Computed values

Formula	Space group	Case	Method	Result
LaFClI	R3m	+1.5% biaxial strain in the (0001) plane, other dimensions held	HSE06+D3	lowest optical phonon frequency at Γ (imaginary shown as negative) 76.14 cm^-1
monoclinic CsCl₂	C2/m	on the lattice of CsBr2	r2SCAN	lowest optical phonon frequency at Γ (imaginary shown as negative) 22.29 cm^-1; direction-averaged optical dielectric constant 2.563; isotropically averaged refractive index n(λ → ∞) 1.601